Q: What does r2SCAN give for Hf2InP in #166?
A: The Hf 5d PDOS at EF (states/eV/Hf atom) is 0.49, the In 5s PDOS at EF (states/eV/In atom) is 0.007, the In 5p PDOS at EF (states/eV/In atom) is 0.15 and the P 3p PDOS at EF (states/eV/P atom) is 0.037.

Q: What does r2SCAN give for Ba2Pt2GaSn3 in #8?
A: The Ba 5d PDOS at EF (states/eV/Ba atom) is 0.34, the Pt 5d PDOS at EF (states/eV/Pt atom) is 0.22, the Ga 4s PDOS at EF (states/eV/Ga atom) is 0.073, the Ga 4p PDOS at EF (states/eV/Ga atom) is 0.39, the Sn 5s PDOS at EF (states/eV/Sn atom) is 0.040 and the Sn 5p PDOS at EF (states/eV/Sn atom) is 0.37.

Q: What does r2SCAN give for Zr3Ru2Pt in #123?
A: The Zr 4d PDOS at EF (states/eV/Zr atom) is 0.64, the Ru 4d PDOS at EF (states/eV/Ru atom) is 0.39 and the Pt 5d PDOS at EF (states/eV/Pt atom) is 0.48.

Q: What does r2SCAN give for RhPd14Sb in #38?
A: The Rh 4d PDOS at EF (states/eV/Rh atom) is 1.55, the Pd 4d PDOS at EF (states/eV/Pd atom) is 1.16, the Sb 5s PDOS at EF (states/eV/Sb atom) is 0.095 and the Sb 5p PDOS at EF (states/eV/Sb atom) is 0.22.

Task: estimate the r2SCAN result for La2RhIr3Si4 in #115.
Answer: La 5d PDOS at EF (states/eV/La atom) 0.69, La 4f PDOS at EF (states/eV/La atom) 0.093, Rh 4d PDOS at EF (states/eV/Rh atom) 0.30, Ir 5d PDOS at EF (states/eV/Ir atom) 0.46 and Si 3p PDOS at EF (states/eV/Si atom) 0.39

Q: What does r2SCAN give for Pd21Sn2P6 in #225?
A: The Pd 4d PDOS at EF (states/eV/Pd atom) is 0.15, the Sn 5s PDOS at EF (states/eV/Sn atom) is 0.033, the Sn 5p PDOS at EF (states/eV/Sn atom) is 0.32 and the P 3p PDOS at EF (states/eV/P atom) is 0.19.

Q: What does r2SCAN give for BaRh2O6 in #162?
A: The Ba 5d PDOS at EF (states/eV/Ba atom) is 0.013, the Rh 4d PDOS at EF (states/eV/Rh atom) is 0.30 and the O 2p PDOS at EF (states/eV/O atom) is 0.11.

Task: estimate the r2SCAN result for W2Mn3Co in R-3m.
Answer: W 5d PDOS at EF (states/eV/W atom) 0.78, Mn 3d PDOS at EF (states/eV/Mn atom) 0.68 and Co 3d PDOS at EF (states/eV/Co atom) 0.74

Q: What does r2SCAN give for monoclinic BaIrO3 in #12?
A: The Ba 5d PDOS at EF (states/eV/Ba atom) is 0.043, the Ir 5d PDOS at EF (states/eV/Ir atom) is 0.84 and the O 2p PDOS at EF (states/eV/O atom) is 0.21.

Q: What does r2SCAN give for ZrTi2InB in #123?
A: The Zr 4d PDOS at EF (states/eV/Zr atom) is 0.27, the Ti 3d PDOS at EF (states/eV/Ti atom) is 0.48, the In 5s PDOS at EF (states/eV/In atom) is 0.001, the In 5p PDOS at EF (states/eV/In atom) is 0.009 and the B 2p PDOS at EF (states/eV/B atom) is 0.031.

Task: estimate the r2SCAN result for Ca2Ag4In3 in #164.
Answer: Ca 3d PDOS at EF (states/eV/Ca atom) 0.44, Ag 4d PDOS at EF (states/eV/Ag atom) 0.050, In 5s PDOS at EF (states/eV/In atom) 0.070 and In 5p PDOS at EF (states/eV/In atom) 0.48

Q: What does r2SCAN give for Hf6CuIn2 in #189?
A: The Hf 5d PDOS at EF (states/eV/Hf atom) is 0.88, the Cu 3d PDOS at EF (states/eV/Cu atom) is 0.14, the In 5s PDOS at EF (states/eV/In atom) is 0.015 and the In 5p PDOS at EF (states/eV/In atom) is 0.18.

Task: estimate the r2SCAN result for ZrTaCo2 in Amm2.
Answer: Zr 4d PDOS at EF (states/eV/Zr atom) 0.70, Ta 5d PDOS at EF (states/eV/Ta atom) 0.77 and Co 3d PDOS at EF (states/eV/Co atom) 0.47

Q: What does r2SCAN give for AgZn11Ga17 in #8?
A: The Ag 4d PDOS at EF (states/eV/Ag atom) is 0.062, the Zn 3d PDOS at EF (states/eV/Zn atom) is 0.012, the Ga 4s PDOS at EF (states/eV/Ga atom) is 0.10 and the Ga 4p PDOS at EF (states/eV/Ga atom) is 0.30.

Task: estimate the r2SCAN result for Pd2Au2Zn5 in #2.
Answer: Pd 4d PDOS at EF (states/eV/Pd atom) 0.17, Au 5d PDOS at EF (states/eV/Au atom) 0.062 and Zn 3d PDOS at EF (states/eV/Zn atom) 0.006

Task: estimate the r2SCAN result for Ca12Au6Al in #204.
Answer: Ca 3d PDOS at EF (states/eV/Ca atom) 0.59, Au 5d PDOS at EF (states/eV/Au atom) 0.033 and Al 3p PDOS at EF (states/eV/Al atom) 1.16

Q: What does r2SCAN give for Ta4Ga2CN in #164?
A: The Ta 5d PDOS at EF (states/eV/Ta atom) is 0.46, the Ga 4s PDOS at EF (states/eV/Ga atom) is 0.026, the Ga 4p PDOS at EF (states/eV/Ga atom) is 0.064, the C 2p PDOS at EF (states/eV/C atom) is 0.072 and the N 2p PDOS at EF (states/eV/N atom) is 0.058.

Q: What does r2SCAN give for BiU3N4 in #123?
A: The Bi 6s PDOS at EF (states/eV/Bi atom) is 0.003, the Bi 6p PDOS at EF (states/eV/Bi atom) is 0.17, the U 6d PDOS at EF (states/eV/U atom) is 0.046, the U 5f PDOS at EF (states/eV/U atom) is 0.72 and the N 2p PDOS at EF (states/eV/N atom) is 0.026.

Q: What does r2SCAN give for Mo2RuPd in #139?
A: The Mo 4d PDOS at EF (states/eV/Mo atom) is 0.58, the Ru 4d PDOS at EF (states/eV/Ru atom) is 0.47 and the Pd 4d PDOS at EF (states/eV/Pd atom) is 0.15.

Task: estimate the r2SCAN result for ScZnAlGe2 in P3m1.
Answer: Sc 3d PDOS at EF (states/eV/Sc atom) 0.39, Zn 3d PDOS at EF (states/eV/Zn atom) 0.008, Al 3p PDOS at EF (states/eV/Al atom) 0.059, Ge 4s PDOS at EF (states/eV/Ge atom) 0.012 and Ge 4p PDOS at EF (states/eV/Ge atom) 0.10

Q: What does r2SCAN give for YPd14Bi in #123?
A: The Y 4d PDOS at EF (states/eV/Y atom) is 0.18, the Pd 4d PDOS at EF (states/eV/Pd atom) is 1.04, the Bi 6s PDOS at EF (states/eV/Bi atom) is 0.10 and the Bi 6p PDOS at EF (states/eV/Bi atom) is 0.40.

Q: What does r2SCAN give for Cu3MnGa2Se6 in #43?
A: The Cu 3d PDOS at EF (states/eV/Cu atom) is 0.36, the Mn 3d PDOS at EF (states/eV/Mn atom) is 0.18, the Ga 4s PDOS at EF (states/eV/Ga atom) is 0.006, the Ga 4p PDOS at EF (states/eV/Ga atom) is 0.023 and the Se 4p PDOS at EF (states/eV/Se atom) is 0.26.

Q: What does r2SCAN give for CaSc3Ru2 in #123?
A: The Ca 3d PDOS at EF (states/eV/Ca atom) is 0.66, the Sc 3d PDOS at EF (states/eV/Sc atom) is 0.47 and the Ru 4d PDOS at EF (states/eV/Ru atom) is 0.19.

Q: What does r2SCAN give for AgAu6Sn in #187?
A: The Ag 4d PDOS at EF (states/eV/Ag atom) is 0.042, the Au 5d PDOS at EF (states/eV/Au atom) is 0.073, the Sn 5s PDOS at EF (states/eV/Sn atom) is 0.11 and the Sn 5p PDOS at EF (states/eV/Sn atom) is 0.33.

Task: estimate the r2SCAN result for Cu2PdGeSe4 in I-42m.
Answer: Cu 3d PDOS at EF (states/eV/Cu atom) 0.35, Pd 4d PDOS at EF (states/eV/Pd atom) 1.23, Ge 4s PDOS at EF (states/eV/Ge atom) 0.029, Ge 4p PDOS at EF (states/eV/Ge atom) 0.072 and Se 4p PDOS at EF (states/eV/Se atom) 0.60

Q: What does r2SCAN give for Ca2Pt2Cd in Immm?
A: The Ca 3d PDOS at EF (states/eV/Ca atom) is 0.32, the Pt 5d PDOS at EF (states/eV/Pt atom) is 0.17 and the Cd 4d PDOS at EF (states/eV/Cd atom) is 0.011.

Task: estimate the r2SCAN result for Sr2IrAuAl4 in Amm2.
Answer: Sr 4d PDOS at EF (states/eV/Sr atom) 0.48, Ir 5d PDOS at EF (states/eV/Ir atom) 0.38, Au 5d PDOS at EF (states/eV/Au atom) 0.066 and Al 3p PDOS at EF (states/eV/Al atom) 0.42

Q: What does r2SCAN give for Tm3Fe4Ge4 in #71?
A: The Tm 5d PDOS at EF (states/eV/Tm atom) is 0.47, the Fe 3d PDOS at EF (states/eV/Fe atom) is 0.90, the Ge 4s PDOS at EF (states/eV/Ge atom) is 0.011 and the Ge 4p PDOS at EF (states/eV/Ge atom) is 0.14.

Task: estimate the r2SCAN result for PrPtSn in P-62m.
Answer: Pr 5d PDOS at EF (states/eV/Pr atom) 0.38, Pt 5d PDOS at EF (states/eV/Pt atom) 0.13, Sn 5s PDOS at EF (states/eV/Sn atom) 0.030 and Sn 5p PDOS at EF (states/eV/Sn atom) 0.15

Q: What does r2SCAN give for TiFeSi in #38?
A: The Ti 3d PDOS at EF (states/eV/Ti atom) is 0.61, the Fe 3d PDOS at EF (states/eV/Fe atom) is 0.52 and the Si 3p PDOS at EF (states/eV/Si atom) is 0.13.

Task: estimate the r2SCAN result for Ca3Ni8Cu in #160.
Answer: Ca 3d PDOS at EF (states/eV/Ca atom) 0.18, Ni 3d PDOS at EF (states/eV/Ni atom) 0.77 and Cu 3d PDOS at EF (states/eV/Cu atom) 0.074

Q: What does r2SCAN give for Ni15ZnGe4 in #123?
A: The Ni 3d PDOS at EF (states/eV/Ni atom) is 0.66, the Zn 3d PDOS at EF (states/eV/Zn atom) is 0.011, the Ge 4s PDOS at EF (states/eV/Ge atom) is 0.017 and the Ge 4p PDOS at EF (states/eV/Ge atom) is 0.092.